Calculated properties

formula	symmetry	system	theory	remark	hole effective mass (harmonic mean over directions) [m0]
scandium borate (ScBO₃)	No. 167	at the lattice parameters of LuBO₃	r2SCAN	doubtful	1.907
Ga₃ScO₆	No. 155	-	r2SCAN	doubtful	1.858
copper vanadium selenide (Cu₃VSe₄)	No. 215	-	PBE	-	0.629
InAl2GaO6	R3	+1% biaxial strain in the (0001) plane	PBE+D3	doubtful	1.775